RbOH·2H2O [P4mm, tetragonal]
functional: r²SCAN+rVV10, harmonic, at constant volume
constant-volume heat capacity at 298 K (r2SCAN, harmonic approximation): 116.1 J/(mol K)

GdMgOsH6 [F-43m, cubic], element: H
functional: a learned potential, harmonic, on a structure that the potential relaxed and DFT didn't
upper-to-lower edge frequency ratio of the lowest phonon band gap (machine-learning potential, 1 if no gap): 1.07
MLIP zero-point energy E_ZPE: 138.4 meV atom⁻¹
MLIP vibrational entropy S_vib at 298 K: 137.7 J/(mol K)
H phonon band center (MLIP): 1050 cm^-1
one-dimensional root-mean-square displacement of hydrogen at 298 K (MLIP): 0.166 Å

Cu3Ge4As7 [R3, rhombohedral]
functional: PBEsol, quasi-harmonic to first order, at constant pressure, with the electrons' part, if any
isobaric heat capacity C_p at 300 K (PBEsol): 332 J/(mol K)

ScHfAl3C4 [P63mc]
functional: PBEsol, quasi-harmonic to first order, at constant pressure, with the electrons' part, if any
isobaric heat capacity C_p at 300 K (PBEsol): 162.9 J/(mol K)

Al3GaAs4 [P-43m]
functional: PET-OMAD-S (machine-learned potential)
mean linear thermal expansivity at 300 K: 4.490 ×10⁻⁶ K⁻¹
Grüneisen parameter at 300 K: 0.548
constant-pressure heat capacity at 300 K: 180.00 J/(mol K)
absolute entropy at 298.15 K: 236.32 J/(mol K)

TaNbSn [Cmcm, orthorhombic], element: Sn
functional: r²SCAN, harmonic
ratio of upper to lower edge energy of the lowest-energy phonon gap with the r2SCAN meta-GGA (taken as 1 if gapless): 1
zero-point energy E_ZP from r2SCAN phonons: 28.1 meV atom⁻¹
r2SCAN vibrational entropy at 298 K: 104.4 J/(mol K)
mean vibration frequency of tin atoms with the r²SCAN meta-GGA: 146 cm^-1
r²SCAN average force constant of tin: 161 N/m
RMS displacement of Sn along one axis at 0 K (r2SCAN): 0.0331 Å

SnZrSe4 [I-4, tetragonal]
functional: GGA-PBEsol
lowest optical-branch frequency at the BZ center (negative for an imaginary mode): 36.74 cm^-1
mean linear thermal expansivity at 300 K: 17.20 ×10⁻⁶ K⁻¹
Grüneisen parameter at 300 K: 0.484
constant-pressure heat capacity at 300 K: 143.88 J/(mol K)
absolute entropy at 298.15 K: 270.12 J/(mol K)

NaLi3S2 [Pn-3m, cubic]
functional: GGA-PBEsol
mean linear thermal expansivity at 300 K: 25.35 ×10⁻⁶ K⁻¹
constant-pressure heat capacity at 300 K: 136.38 J/(mol K)
absolute entropy at 298.15 K: 146.34 J/(mol K)